At the r²SCAN level, TaRh2Cu in Fm-3m shows an elastic shear modulus of 62.9 GPa, a Young's modulus of elasticity of 174 GPa, a lateral contraction ratio ν of 0.38, a mass per unit volume of 13.2 g/cm³, a bulk modulus under hydrostatic loading of 248 GPa and a universal anisotropy index A^U of 5.7. At the r²SCAN level, Ge and Si on each other's sites in GeSi7 in P-43m (charge: 0) shows a site-exchange energy for two neighboring atoms of -0.01 eV. According to r²SCAN, rocksalt ScS in Fm3̄m has a plasma frequency ω_p of 6.7 eV, an rms Fermi velocity of 0.77 ×10⁶ m/s, an Allen–Dynes logarithmically averaged phonon energy of 16 meV, an Allen–Dynes root-mean-square phonon frequency ω_2 of 19 meV, an Eliashberg function moment 2∫ω α²F(ω) dω of 330 meV² and a phonon energy ħω where cumulative λ(ω) reaches λ/2 of 15 meV. According to r²SCAN, interstitial N in amorphous Ga2O3 (mean over sites) (remark: the same calculation in HSE06 failed its lab check; a learned potential made the glass) has an ε(3-/1-) − E_v of 1.97 eV, an ε(3-/0) − E_v of 1.96 eV and an ε(3-/1+) − E_v of 1.81 eV. At the SevenNet-l3i5 (machine-learned potential) level, Y2Pt3Cu in P63/mmc shows a lowest zone-centre optic mode frequency (negative when imaginary) of 12.15 cm⁻¹. When AgGaTe2 (I-42d) is measured, the band gap is 1.32 eV (chalcopyrite, 300 K) and the density is 6.08 g/cm³ (chalcopyrite, 298 K). According to r2SCAN0, AgGaTe₂ in I4̄2d has a calculated minimum vertical gap between the valence and conduction bands of 2.14 eV, a mass per unit volume of 5.91 g/cm³ and an energy relative to competing phases of -59 meV/atom. At the PET-OMat-S (machine-learned potential) level, MnCoZn4 in P4/mmm (-3% uniaxial strain along [100]) shows a lowest zone-centre optic mode frequency (negative when imaginary) of 69.75 cm⁻¹. As measured, Y2O3 (Ia-3) has a surface electron affinity of 1.84 eV. At the HSE level, a (011̄1) slab of A-type Y₂O₃ in P3̄m1 (O termination above Y, from the bulk band edges) shows a conduction band minimum below the vacuum level of 0.60 eV. According to HSE, Hg₃(SeO₄)(TeO₃)₂ in P2₁ has a calculated band gap of 3.65 eV. At the r²SCAN level, ordered SiSe₀.₅S₁.₅ in Cm shows a square root of the 1D mean-square displacement of Si at 0 K of 5.4 pm, a square root of the 1D mean-square displacement of Si at room temperature of 14.5 pm, a square root of the 1D mean-square displacement of S at 0 K of 6.2 pm, a square root of the 1D mean-square displacement of S at room temperature of 16.3 pm, a square root of the 1D mean-square displacement of Se at 0 K of 5.2 pm and a square root of the 1D mean-square displacement of Se at room temperature of 16.3 pm. At the r²SCAN level, ordered LaPd₂Ge₁.₅Si₀.₅ in P4̄m2 shows an ε_2 at 3 eV excluding the intraband (Drude) term of 6.9 and an ε_2 at 5 eV excluding the intraband (Drude) term of 7.5. At the HSE level, In₃VO₆ in R3̄ shows a largest sphere-integrated V moment magnitude of 1.58 Bohr magnetons.